[r²SCAN] Zr4ZnO2 [Cmcm, no. 63]: hyperbolic spectral bandwidth Δ(ħω) = 0.00 eV, average imaginary part of the interband relative permittivity (800–2500 nm) = 38
[HSE06+BSE] Rb2PdH6 [Fm-3m, no. 225], ε_[110] = -0.8%, uniaxial: energy of the lowest optically active exciton = 3.823 eV, BSE refractive index at 589 nm = 1.972